Simulation summary

Q: What does DFT (PBEsol) give for AlB2N2P (I-4m2)?
A: The unit cell volume is 111.6 Å³ and the number of formula units Z is 2.

Q: What does DFT (r2SCAN) give for tetragonal LaIrSn3 (I4mm)?
A: The cell volume (10 atoms) is 252.6 Å³.

Task: estimate the DFT (LDA) result for orthorhombic CsBaBr3 (Pnma).
Answer: cell volume 811.9 Å³ and number of formula units Z 4

Task: estimate the DFT (r2SCAN) result for δ-Al3Ni2.
Answer: volume of the unit cell (Z = 1) 67.58 Å³

Q: What does DFT (r2SCAN) give for hexagonal Sc6MnSb2 (P-62m)?
A: The conventional cell volume (Z = 1) is 205.7 Å³.

Task: estimate the DFT (LDA) result for LuTl3 (Pm-3m).
Answer: unit cell volume (Z = 1) 95.29 Å³

Q: What does DFT (r2SCAN) give for tetragonal CoSnGe (P4/nmm)?
A: The cell volume V (6 atoms) is 102.2 Å³.

Task: estimate the HSE06+D3 result for CaGeN2 (I-42d).
Answer: conventional cell volume (16 atoms) 202.4 Å³ and volume per atom 12.65 Å³

Task: estimate the MACE-MPA-0 (machine-learned potential) result for hexagonal BaCu2In (P6_3/mmc).
Answer: volume of the conventional unit cell 206.2 Å³ and number of atoms in the cell 8

Task: estimate the PET-MAD-S 1.6 (machine-learned potential) result for triclinic AgAu3Hg4Se2S2 (P1) (remark: doubtful: it relaxed to a cell whose proportions differ from the given one's by over 8%).
Answer: cell volume V 309.6 Å³, number of atoms in the cell 12 and volume per atom 25.80 Å³

Q: What does hybrid DFT (HSE06) give for trigonal Au4Ga3Sb3 (P3m1)?
A: The volume of the unit cell is 221.4 Å³ and the number of formula units Z is 1.

Task: estimate the DFT (r2SCAN) result for triclinic Ag2CuAsO4 (P1).
Answer: unit-cell volume (Z = 1) 107.8 Å³

Task: estimate the DFT (r2SCAN) result for orthorhombic nickel ditelluride (Pnnm).
Answer: unit cell volume 136.6 Å³, number of atoms in the cell 6 and volume per atom 22.77 Å³

Task: estimate the DFT (PBEsol) result for monoclinic YWN3 (C2/c).
Answer: unit-cell volume 593.3 Å³, number of atoms in the cell 40 and volume per atom 14.83 Å³

Task: estimate the LDA+U result for hexagonal Na2Zn2GeSn (P-6m2).
Answer: cell volume 118.0 Å³ and number of atoms in the cell 6

Task: estimate the PET-OMAD-S (machine-learned potential) result for Sc6Al2N (Fm-3m).
Answer: unit cell volume (36 atoms) 680.8 Å³

Task: estimate the r²SCAN+D4 result for orthorhombic WOS2 (C222_1).
Answer: cell volume V (Z = 4) 362.2 Å³

Q: What does DFT (r2SCAN) give for tetragonal Pt2AgCu5 (I4/mmm)?
A: The unit cell volume is 211.5 Å³, the number of formula units Z is 2 and the volume per atom is 13.22 Å³.

Task: estimate the MS1 result for tetragonal Hg2Zn2Se3Te (P-4m2).
Answer: cell volume V 217.0 Å³ and number of atoms in the cell 8

Task: estimate the DFT (r2SCAN) result for cubic wolfram (Im-3m).
Answer: volume of the conventional unit cell 31.94 Å³, number of atoms in the cell 2 and volume per atom 15.97 Å³

Q: What does DFT (PBEsol) give for α-MgH2 (P42/mnm)?
A: The volume of the unit cell is 60.14 Å³ and the number of formula units Z is 2.

Q: What does HSE06+D3 give for orthorhombic GaSeCl (Pnnm)?
A: The cell volume is 294.5 Å³ and the number of atoms in the cell is 12.

Q: What does MACE-MPA-0 (machine-learned potential) give for rhombohedral SrZnC2O6 (R-3)?
A: The unit-cell volume (hexagonal axes) is 362.9 Å³ and the number of formula units Z is 3.

Q: What does r²SCAN+rVV10 give for Heusler Ni2HfAl?
A: The cell volume (16 atoms) is 218.7 Å³ and the volume per atom is 13.67 Å³.